Hf₄Ti₂C₃P₃ (C2/c, no. 15) by r²SCAN => energy above hull 51 meV/atom, cohesive energy 6.83 eV/atom, states at Fermi level 0.46 per eV per atom, unenhanced Sommerfeld coefficient 13.1 mJ/(mol K²), density 9.05 g/cm³, formation energy with spin-orbit coupling -1.175 eV/atom
Y4Sc3Pd2 (C2/m) by r²SCAN => energy above hull 80 meV/atom, cohesive energy 4.44 eV/atom, states at Fermi level 1.13 per eV per atom, unenhanced Sommerfeld coefficient 23.94 mJ/(mol K²), density 4.92 g/cm³